DFT results

Li₂CuSn₂ (space group I4₁/amd, no. 141), 119Sn Mössbauer effect; r²SCAN; isomer shift at Sn nuclei (CaSnO₃ or SnO₂ standard): 1.98 mm/s; tin quadrupole splitting Δ: 1.12 mm/s; tin electric field gradient (Vzz): 11.7 ×10²¹ V/m²; ηQ(Sn): 1
zinc dibromide (space group I4₁/acd, no. 142), Zn-site Cu; r2SCAN+rVV10 with HSE06 band edges; free-to-bound emission linewidth at 300 K (electron capture in charge state 0): 0.32 eV
In2MoS2 (space group R-3m); vdW-DF-cx; net spin moment: 0.00 μB per atom
Ba₃Mg₂Bi₂Sb₂ (space group C2/m, no. 12); r2SCAN+rVV10; ε2^inter(0.5 eV): 1.1; ε2^inter(0.75 eV): 1.1; ε2^inter(1 eV): 1.3; ε2^inter(1.25 eV): 1.6; ε2^inter(1.5 eV): 2.2; ε2^inter(2 eV): 7.1